First-principles data

formula	system	functional	remark	result
amorphous Si4N2O5	Ge on the Si site	DFT-HSE06	this method failed its lab check in oxides; a learned potential made the glass; HSE06 spreads holes too much in silica	standard deviation over sites of the transition level above valence band (0/-1) 0.66 eV; standard deviation over sites of the transition level above valence band (-1/-2) 0.77 eV; standard deviation over sites of the transition level above valence band (0/-2) 0.62 eV
amorphous La2Hf2O7	Ti on the Hf site	DFT-HSE06	this method failed its lab check; a learned potential made the glass	standard deviation over sites of the transition level above valence band (+1/0) 0.17 eV; standard deviation over sites of the transition level above valence band (0/-1) 0.24 eV
amorphous Si2N2O	Ge on the Si site	DFT-HSE06	this method failed its lab check in oxides; a learned potential made the glass; the carrier often lies away from the defect	standard deviation over sites of the transition level above valence band (+1/0) 0.31 eV